{"compound": "CaRhSb", "space_group": "#62", "method": "r2SCAN", "cell volume V (12 atoms) [Å³]": 260.3, "volume per atom [Å³]": 21.69}
{"compound": "ScIn₂Sn", "space_group": "#123", "method": "r2SCAN", "cell volume V [Å³]": 93.00, "number of atoms in the cell": 4, "volume per atom [Å³]": 23.25}
{"compound": "pseudobrookite Sc₂TiO₅", "method": "r²SCAN+U", "cell volume V [Å³]": 400.3, "number of atoms in the cell": 32, "volume per atom [Å³]": 12.51}
{"compound": "IrSbTe", "space_group": "#198", "method": "r2SCAN", "cell volume V [Å³]": 268.1, "number of atoms in the cell": 12}
{"compound": "Mg₅Ag₃", "space_group": "#65", "method": "optPBE-vdW", "cell volume V [Å³]": 309.1, "number of atoms in the cell": 16}
{"compound": "TaNbW₂Se₇Te", "space_group": "#8", "method": "PBE+D3(BJ)", "cell volume V (24 atoms) [Å³]": 504.7}
{"compound": "Ga3AsS3", "space_group": "Amm2", "method": "r2SCAN", "cell volume V (14 atoms) [Å³]": 314.6}
{"compound": "TaNi₂Al", "space_group": "#225", "method": "WC", "cell volume V (16 atoms) [Å³]": 208.5, "volume per atom [Å³]": 13.03}
{"compound": "Ba₂ZnS₃", "space_group": "#174", "method": "PBE", "cell volume V [Å³]": 218.3, "number of atoms in the cell": 6}
{"compound": "CrWB₂", "space_group": "#109", "method": "PBEsol", "cell volume V (Z = 4) [Å³]": 148.4}
{"compound": "ordered Cd₀.₆₂₅Zn₀.₃₇₅Te", "space_group": "#8", "method": "Stillinger-Weber (force field)", "cell volume V [Å³]": 1017, "number of atoms in the cell": 32}
{"compound": "CuCdGaS₃", "space_group": "#8", "method": "r2SCAN", "cell volume V (Z = 2) [Å³]": 247.9, "volume per atom [Å³]": 20.66}